Simulation summary

| Compound | Space group | Case | Functional | Result |
|---|---|---|---|---|
| Mg₄Co | I4/m | - | EAM (force field) | lowest zone-centre optic mode frequency (negative when imaginary) 132.3 cm⁻¹ |
| CaHf₂Pt₃ | P4/mmm | - | DFT-r2SCAN | ρλ product along [001] 20.13 10⁻¹⁶ Ω m² |
| MgAl₂Si₂ | P-3m1 | - | HSE06 with spin–orbit coupling | S (undoped, 300 K) -18 μV/K; S (undoped, 600 K) -29 μV/K; S (undoped, 900 K) -40 μV/K |
| AgZn₂GaS₄ | Ama2 | - | r2SCAN-L | effective mass of electrons 0.17 m₀ |
| Sb2Se2Te | R3m | +1.2% shear strain between [11-20] and [0001] | r2SCAN+rVV10 | calculated Eg^dir 0.556 eV |
| Ti₂SiC MAX phase | - | - | PBEsol+DMFT at 600 K with a fixed double counting | magnetic-ion PDOS normalized to the total DOS at the poorer DMFT gap edge (0 when the gap is absent or determined by a wide band) 0.00 % |
| SrV₄O₉ | P4/n | - | r2SCAN+U | B0 55 GPa |
| CoAl₃ | P-3m1 | neutral aluminum vacancy (VAl) (3-fold site), Al-rich environment, 36 atoms per supercell | DFT-r2SCAN | defect formation energy 1.44 eV |